{"compound": "tetragonal BaVNiP2", "space_group": "I-4m2, no. 119", "method": "PBEsol+DMFT", "Sommerfeld coefficient [mJ/(mol K²)]": 28.615}
{"compound": "TaW2MoP4", "space_group": "Pmm2", "method": "PBEsol+DMFT", "Sommerfeld coefficient [mJ/(mol K²)]": 9.424}
{"compound": "CrB-type VB", "method": "PBEsol+DMFT", "Sommerfeld coefficient [mJ/(mol K²)]": 1.824}
{"compound": "tetragonal WV2CN2", "space_group": "I4/mmm, no. 139", "method": "PBEsol+DMFT", "Sommerfeld coefficient [mJ/(mol K²)]": 18.204}
{"compound": "cubic PdAu", "space_group": "Pm-3m, no. 221", "method": "PBEsol+DMFT", "Sommerfeld coefficient [mJ/(mol K²)]": 2.912}
{"compound": "Ta2Mn3Al", "space_group": "P4/mmm", "method": "PBEsol+DMFT", "Sommerfeld coefficient [mJ/(mol K²)]": 31.032}
{"compound": "orthorhombic Co3Ni3Pd2", "space_group": "Pmmm, no. 47", "method": "PBEsol+DMFT", "Sommerfeld coefficient [mJ/(mol K²)]": 250.08}
{"compound": "tetragonal V3Ru2Fe", "space_group": "P4/mmm, no. 123", "system": "at 12 GPa", "method": "PBEsol+DMFT", "Sommerfeld coefficient [mJ/(mol K²)]": 33.432}
{"compound": "trigonal SrRu2O6", "space_group": "P-31m, no. 162", "system": "+0.8% biaxial strain in the (10-10) plane", "method": "PBEsol+DMFT", "Sommerfeld coefficient [mJ/(mol K²)]": 9.765}
{"compound": "cubic FeAl", "space_group": "Pm-3m, no. 221", "method": "PBEsol+DMFT", "Sommerfeld coefficient [mJ/(mol K²)]": 11.148}
{"compound": "tetragonal AgNi2VS4", "space_group": "P-42m, no. 111", "method": "PBEsol+DMFT", "Sommerfeld coefficient [mJ/(mol K²)]": 67.768}
{"compound": "hexagonal Y3NiIn2Al3", "space_group": "P-62m, no. 189", "method": "PBEsol+DMFT", "Sommerfeld coefficient [mJ/(mol K²)]": 7.047}